{"formula": "BaIrNiCu", "sg": "R3m", "xc": "rMS-RPBEl", "unit-cell volume (hexagonal axes) [Å³]": 253.4, "number of atoms in the cell": 12, "volume per atom [Å³]": 21.11}
{"formula": "orthorhombic CrRb₂S₂", "sg": "Immm", "xc": "r2SCAN+rVV10", "unit-cell volume [Å³]": 268.5, "number of formula units Z": 2}
{"formula": "monoclinic Ti₃ScCl₈", "sg": "P2", "xc": "r2SCAN+U+rVV10", "unit-cell volume (Z = 1) [Å³]": 271.3, "volume per atom [Å³]": 22.61}
{"formula": "MnSnVO6", "sg": "Pca21", "xc": "r2SCAN+U+rVV10", "unit-cell volume (Z = 4) [Å³]": 379.1}
{"formula": "tetragonal TiHfN₂", "sg": "P4/mmm", "xc": "AM05", "unit-cell volume [Å³]": 41.83, "number of formula units Z": 1}
{"formula": "trigonal TaW₂S₄Te₂", "sg": "P3m1", "xc": "rev-vdW-DF2", "unit-cell volume [Å³]": 187.9, "number of atoms in the cell": 9}
{"formula": "α-cristobalite germanium dioxide", "xc": "DFT (PBE)", "unit-cell volume (Z = 4) [Å³]": 181.6}
{"formula": "Ga3AsP2", "sg": "Imm2", "xc": "DFT (PBE)", "unit-cell volume [Å³]": 267.0, "number of formula units Z": 2}
{"formula": "orthorhombic Cr₂BiYO₈", "sg": "F222", "xc": "r2SCAN+U", "unit-cell volume (48 atoms) [Å³]": 655.7, "volume per atom [Å³]": 13.66}
{"formula": "monoclinic Al₃RhFe₂", "sg": "C2/m", "xc": "DFT (r2SCAN)", "unit-cell volume [Å³]": 155.0, "number of formula units Z": 2}
{"formula": "rhombohedral As₂Po₂Te", "sg": "R3̄m", "xc": "r2SCAN+rVV10", "unit-cell volume (hexagonal axes, Z = 3) [Å³]": 441.1, "volume per atom [Å³]": 29.41}
{"formula": "rhombohedral ordered Mg₀.₅Zn₀.₅O", "sg": "R3̄m", "xc": "MACE-MPA-0+D3(BJ) (machine-learned potential)", "unit-cell volume (hexagonal axes) [Å³]": 115.5, "number of atoms in the cell": 12}
{"formula": "trigonal Hf₂GeO₆", "sg": "P3̄m1", "xc": "DFT (PBEsol)", "unit-cell volume (9 atoms) [Å³]": 90.80, "volume per atom [Å³]": 10.09}
{"formula": "tetragonal tin dioxide", "sg": "P4₂/nmc", "xc": "CHGNet 0.3.0 (machine-learned potential)", "unit-cell volume (Z = 2) [Å³]": 71.18}
{"formula": "Sc7Zr2S11", "sg": "C2/m", "xc": "r2SCAN+rVV10", "unit-cell volume [Å³]": 2267, "number of formula units Z": 6}
{"formula": "tetragonal Al₄PAs₂Sb", "sg": "P4̄m2", "xc": "WC", "unit-cell volume [Å³]": 191.9, "number of formula units Z": 1, "volume per atom [Å³]": 23.98}
{"formula": "molybdenum", "xc": "spline MEAM (force field)", "unit-cell volume (2 atoms) [Å³]": 31.78}
{"formula": "monoclinic In₂Li₂SiSe₆", "sg": "Cc", "xc": "optB86b-vdW", "unit-cell volume (Z = 4) [Å³]": 1113, "volume per atom [Å³]": 25.29}
{"formula": "chalcopyrite magnesium germanium arsenide", "xc": "DFT (r2SCAN)", "unit-cell volume (Z = 4) [Å³]": 394.6}
{"formula": "hexagonal InScS₂", "sg": "P6₃/mmc", "xc": "hybrid DFT (HSE06)", "unit-cell volume (8 atoms) [Å³]": 180.8}
{"formula": "monoclinic Al₆N₅P", "sg": "Cm", "xc": "SevenNet-0 (machine-learned potential)", "unit-cell volume (24 atoms) [Å³]": 287.0}
{"formula": "rhombohedral Sr₃NaSbO₆", "sg": "R3̄c", "xc": "DFT (r2SCAN)", "unit-cell volume (hexagonal axes) [Å³]": 959.6, "number of formula units Z": 6}
{"formula": "tetragonal MnK₂Cl₂F₄", "sg": "I4/mmm", "xc": "r2SCAN+U+rVV10", "unit-cell volume [Å³]": 369.0, "number of formula units Z": 2}
{"formula": "CdHgSTe", "sg": "Pmm2", "xc": "Stillinger-Weber (force field)", "unit-cell volume (8 atoms) [Å³]": 232.1}
{"formula": "orthorhombic ordered YTa₀.₅Nb₁.₅Ge₂", "sg": "C222", "xc": "PET-OMat-S (machine-learned potential)", "unit-cell volume [Å³]": 395.5, "number of atoms in the cell": 20, "volume per atom [Å³]": 19.78}
{"formula": "triclinic GaAl₃S₆", "sg": "P1", "xc": "DFT (PBEsol)", "unit-cell volume [Å³]": 213.0, "number of formula units Z": 1}
{"formula": "trigonal Al₃CaBa₂Ge₃", "sg": "P3̄1m", "xc": "DFT (r2SCAN)", "unit-cell volume (Z = 2) [Å³]": 480.8, "volume per atom [Å³]": 26.71}
{"formula": "rhombohedral WRbBr₆", "sg": "R3̄m", "xc": "BEEF-vdW", "unit-cell volume (hexagonal axes, 24 atoms) [Å³]": 881.9, "volume per atom [Å³]": 36.75}
{"formula": "monoclinic Cs₃Se₂H", "sg": "P2₁/c", "xc": "r2SCAN+rVV10", "unit-cell volume [Å³]": 932.2, "number of atoms in the cell": 24}
{"formula": "tetragonal AlScGe", "sg": "I4/mmm", "xc": "DFT-LDA", "unit-cell volume [Å³]": 203.4, "number of formula units Z": 4, "volume per atom [Å³]": 16.95}
{"formula": "trigonal Ti₅S₂Se₆Te₂", "sg": "P3m1", "xc": "r2SCAN+rVV10", "unit-cell volume [Å³]": 338.9, "number of formula units Z": 1}
{"formula": "tetragonal ordered InP₀.₄Sb₀.₆", "sg": "I4̄m2", "xc": "hybrid DFT (HSE06)", "unit-cell volume [Å³]": 621.3, "number of atoms in the cell": 20}